Computed values

Within HSE06 hybrid DFT, SnBr2 [C2/m] is found to have a calculated E_gap of 2.48 eV. When SnBr2 (Pnma) is measured, the band gap is 3.4 eV.

the HoTl(110) [Pm-3m]/TiO2(110) [P42/mnm] interface was studied in r2SCAN+rVV10, where its minimum interfacial distance equals 2.17 Å and its interface dipole (ID) equals -1.21 eV.

Within r2SCAN meta-GGA, La6CoRh2Au [R3] is found to have a density of states at the Fermi energy including spin-orbit interaction of 0.86 per eV per atom.

Na2UO4 [Pccn] was studied in r2SCAN meta-GGA, where its mean Bader effective charge QB of Na equals 0.89 e, its mean Bader effective charge QB of U equals 2.97 e and its mean Bader effective charge QB of O equals -1.19 e.

Within r2SCAN meta-GGA, PdAu6Zn2 [C2/m] is found to have a mean imaginary part of the interband dielectric function from 800 to 2500 nm of 35.

Within r2SCAN meta-GGA, Ta6MnFe [I4/mmm] is found to have a mean Bader effective charge QB of Ta of 0.24 e, a mean Bader effective charge QB of Mn of -0.70 e and a mean Bader effective charge QB of Fe of -0.74 e.

amorphous B44N41H8C7 at 2.928 g/cm³ was studied in r2SCAN+rVV10 (remark: a learned potential made the glass; the glass is under strong stress), where its Cahill-Pohl minimum thermal conductivity at 300 K equals 1.9 W/m·K, its high-temperature limit of the Cahill-Pohl minimum thermal conductivity equals 4.7 W/m·K, its longitudinal sound velocity vl equals 13.4 km/s and its transverse elastic wave velocity equals 7.89 km/s.

In3AsTe3 [Cm] was studied in r2SCAN+rVV10, where its electron effective mass me* along the b direction equals 0.057 m₀, its effective mass mn* for electrons 2° away from the c axis equals 0.094 m₀ and its electron effective mass m* along a direction tilted 2° from the reciprocal axis a* equals 0.12 m₀.

CaSn5 [Cmmm] was studied in r2SCAN meta-GGA, where its formation energy from the elements equals -0.15 eV per atom.

Within HSE06 hybrid DFT, Er on the Ag site in AgInSeS [Cc] (remark: further charges may be stable; 4f levels left out) is found to have a (+2/+1) level relative to the valence band maximum of 1.16 eV, a (+2/+1) level's depth below the conduction band minimum of 0.06 eV, a (+1/0) level relative to the valence band maximum of 1.21 eV and a (+1/0) level's depth below the conduction band minimum of 0.01 eV.

Within r2SCAN meta-GGA, Ca2Sn3O8 [C2/m] (at 600 K) is found to have a phonon frequency below which 50% of the heat is carried of 67 cm⁻¹ and a phonon frequency below which 90% of the heat is carried of 172 cm⁻¹.

Within r2SCAN+rVV10, CaLa2Se4 [P2/m] (at 300 K) is found to have a median vg of heat-carrying phonons along the direction of lowest κ of 1.2 km/s and a median lifetime of heat-carrying phonons along the direction of lowest thermal conductivity of 14 ps.